IrScSr₃O₆ (No. 167) | r2SCAN | mh* (ab plane) 5.0 m0 | hole mass parallel to the c-axis 1.0 m0
BiCaBaSbO₆ (No. 16) | r2SCAN | distance between the nearest antimony and oxygen atoms 1.98 Å | distance between the nearest bismuth and oxygen atoms 2.20 Å | distance between the nearest calcium and oxygen atoms 2.33 Å | distance between the nearest barium and oxygen atoms 2.67 Å
B11 AuTi (No. 129), ε_biax = -2% in the (001) plane | LDA+SOC | density of states N(E) averaged over approximately EF ± 0.2 eV 0.513 states/eV per atom | ⟨vF⟩ 4.056 10⁵ m/s
Ni₄MgLa (No. 216) | r2SCAN | logarithmic derivative of the magnetic moment with respect to volume 2.30 | incompressibility K 117 GPa
Ca₂SrO₃ (No. 164), at p = 6 GPa | HSE06+BSE | n_BSE(589 nm) 2.030
PdCsF₃ (No. 221) | r2SCAN shifted to the HSE06 gap | long-wavelength refractive index 1.90 | electronic part of the relative permittivity (εel) 3.62 | refractive index at a wavelength of 589 nm 2.00 | Abbe number 11 | photon energy at which the direct absorption coefficient reaches 1 μm⁻¹ 4.04 eV | theoretical energy difference ΔE (absorption onset minus band gap) 0.41 eV
Rb₂O₂H₂SeCl₄ (No. 36) | r2SCAN | elastic modulus c44 10.5 GPa | elastic modulus c55 6.9 GPa | elastic modulus c66 11.0 GPa
PuScO₄ (No. 166) | r2SCAN+U | EFG tensor eigenvalue Vzz for Sc -4.09 ×10²¹ V/m² | (Vxx − Vyy)/Vzz at the Sc site 0.00 | magnitude of CQ(Sc) 21.8 MHz | highest nuclear quadrupole resonance frequency of scandium 4.66 MHz
C₁₂H₁₂O₂S (No. 1) | r2SCAN+rVV10 | average Bader charge of C 0.13 e | average Bader charge of H 0.07 e | average Bader charge of O -1.17 e | average Bader charge of S -0.03 e
Rb3La2NpSe6 (C2/m) | r2SCAN+rVV10 | theoretical smallest direct gap 1.39 eV
SnThTl₂S₄ (No. 10) | HSE06 | lowest zone-center optical phonon frequency (negative if imaginary) 19.04 cm⁻¹
AlZnPd₆ (No. 123) | r2SCAN | density of electronic states at εF 0.88 per eV per atom